{"compound": "La2Pd8B", "space_group": "Amm2", "method": "r²SCAN", "permittivity at 633 nm (ε1)": -1.5, "permittivity at 633 nm (ε2)": 23}
{"compound": "Sc₄RhPt₂Zn", "space_group": "R-3m", "method": "r²SCAN", "permittivity at 633 nm (ε1)": -4.4, "permittivity at 633 nm (ε2)": 7.8}